Simulation summary

## Y<sub>4</sub>GePSe<sub>2</sub> [#10]
r2SCAN meta-GGA results
400–700 nm absorption cross section per volume of a sphere in water in the small-particle limit: 13 μm²/μm³
700–1350 nm absorption cross section per volume of a sphere in water in the small-particle limit: 11 μm²/μm³

## La<sub>3</sub>Mg<sub>2</sub>Sb<sub>3</sub>O<sub>14</sub> [#166]
r2SCAN meta-GGA results
magnetic moment: 0.00 μB per atom

## Ni<sub>2</sub>Cu<sub>5</sub>Zn<sub>5</sub> [#12]
r2SCAN meta-GGA results
ħω_p (intraband, unscreened): 6.75 eV
minimum unscreened plasma energy over polarizations: 6.40 eV
position of the lowest plasmon resonance: 12.17 eV
localized surface plasmon resonance quality factor −ε<sub>1</sub>/ε<sub>2</sub> at 633 nm: 0.78
fraction of incident sunlight absorbed by an opaque specimen: 26 %
luminous transmittance T<sub>lum</sub> for a 10 nm thin film: 28 %

## SrCaAgSb [#216]
r²SCAN shifted to the HSE06 gap with spin–orbit coupling results
α<sub>dir</sub>(589 nm): 32 per μm
ideal solar cell efficiency for a 0.5 μm thick absorber with direct absorption only: 0.9 %

## CdZn3O4 [P-4m2], -1% uniaxial strain along [001]
HSE06 hybrid DFT results
softest optical mode frequency at q = 0 (negative if unstable): 73.24 1/cm

## P-4m2 InGaSb2(001) [zincblende (100)] on Fm-3m LiI(100)
r²SCAN+rVV10 results
work of separation W<sub>sep</sub>: 0.188 J m⁻²
shortest distance across the interface: 3.42 Å
interface dipole: 0.316 eV

## Sc<sub>2</sub>CrMn<sub>3</sub> [#5]
r2SCAN meta-GGA results
C<sub>11</sub>: 145 GPa
C<sub>12</sub>: 39.6 GPa
C<sub>13</sub>: 15.9 GPa
C<sub>22</sub>: 119 GPa
C<sub>23</sub>: 32.7 GPa
C<sub>33</sub>: 131 GPa

## SrTe<sub>2</sub>O<sub>5</sub> [#14]
r2SCAN meta-GGA results
bulk modulus: 25 GPa

## Hf<sub>3</sub>Au<sub>2</sub>Ga<sub>4</sub> [#12]
r2SCAN meta-GGA results
calculated bandgap energy: 0.00 eV

## In4Se3S3 [Cm]
optB88-vdW results
remark: doubtful
directionally averaged hole effective mass (harmonic mean): 0.693 m_e

## RaAl<sub>2</sub>As<sub>2</sub>O<sub>7</sub> [#155]
r2SCAN meta-GGA results
splitting of the top two valence bands: 0.00 eV

## Tl<sub>2</sub>BiCuCl<sub>6</sub> [#107]
r²SCAN+rVV10 results
splitting of the top two valence bands: 0.29 eV

## C<sub>10</sub>H<sub>10</sub>Cl<sub>2</sub>Cr<sub>2</sub>N<sub>2</sub>O<sub>6</sub> [#14]
r²SCAN+rVV10 results
energy above the hull (EAH): 341 meV/atom
E<sub>coh</sub>: 4.84 eV per atom
ρ<sub>calc</sub>: 1.99 g/cm3

## AgBi2F12 [P-1]
r²SCAN+rVV10 results
modulus of the Ag atomic spin moment with SO coupling: 0.59 Bohr magnetons

## chalcopyrite copper indium diselenide [#122]
r2SCAN meta-GGA results
heat of formation: -0.56 eV per atom
experiment: formation enthalpy = -200 kJ/mol

## wurtzite-derived β-copper gallium oxide
r²SCAN shifted to the HSE06 gap results
refractive index along the a axis at 589 nm: 2.49
refractive index n<sub>b</sub> at 589 nm: 2.24
c-axis refractive index at 589 nm: 2.64

## SrAgZnSn<sub>2</sub> [#119]
r2SCAN meta-GGA results
ρ<sub>calc</sub>: 6.59 g/cm3

## Cd<sub>2</sub>Hg<sub>2</sub>SSe<sub>3</sub> [#156]
r2SCAN meta-GGA results
average volume per atom: 28.3 Å³ per atom

## Mg14MnZn [Amm2]
r2SCAN meta-GGA results
average QTAIM charge of Mn: -3.39 e
average QTAIM charge of Zn: -2.75 e

## Sr<sub>6</sub>HoSc(BO<sub>3</sub>)<sub>6</sub> [#148]
r2SCAN meta-GGA results
energy separation to the next conduction band: 0.00 eV
valence-band hole effective mass: 8.5 m_e
m<sub>dh</sub>*: 16 m_e
N<sub>v</sub> at 300 K: 1.6e+21 per cm³

## face-centered cubic silver (100)/tetragonal tin dioxide (110)
r²SCAN+rVV10 results
remark: this method failed a lab check: work of separation
work of separation W<sub>sep</sub>: 1.30 J m⁻²

## HfZr<sub>2</sub>VTe<sub>8</sub> [#10], neutral tellurium vacancy (site 2 of 4), 24-atom cell, from the pure elements
rVV10 results
formation enthalpy: 2.75 eV

## Ba<sub>3</sub>Ho<sub>2</sub>WO<sub>9</sub> [#164]
r²SCAN shifted to the HSE06 gap results
zero-frequency electronic refractive index: 2.04
electronic dielectric constant: 4.17
n(589 nm): 2.09
long-wavelength Δn: 0.003
birefringence Δn at 589 nm: 0.004
V-number: 28

## MnTaNbO<sub>6</sub> [#18]
r²SCAN+U results
Nb quadrupolar coupling constant C<sub>Q</sub> (absolute value): 51.2 MHz
highest zero-field quadrupole resonance frequency of the Nb nuclei: 8.45 MHz